Simulation summary

We ran r2SCAN+rVV10 on B2 Ba3 S6 (space group R-3c) and found that its magnetic moment is 0.00 μB per formula unit.
When Co1 O3 Sn1 (space group R-3) is calculated with LDA (remark: other calculations of this phase find no net moment), the net magnetic moment is 3.00 μB/formula unit.
We ran HSE06 on Mg1 Mn1 Sn1 (space group P4/nmm) and found that its net moment per formula unit is 0.00 μB.
When Cr2 Mn1 P3 (space group P-3m1) is calculated with PBEsol (remark: doubtful; another spin order may be lower), the total magnetic moment per formula unit is 1.21 μB.
We ran HSE06 on As3 Ca2 Ge2 P1 (space group C2) and found that its total spin moment is 0.00 μB per formula unit.
We ran PBEsol on Co1 Ti2 (space group I4/mmm) and found that its magnetic moment per formula unit is 0.20 μB.
We ran r2SCAN+rVV10 on Br12 Sc2 Sn3 (space group Ia-3d) and found that its net magnetic moment is 0.00 μB/formula unit.
When Ti4Ir2Co4NiPtAl4 (space group I-42m) is calculated with PBEsol (remark: another spin order may be lower), the total magnetic moment per formula unit is 2.81 μB.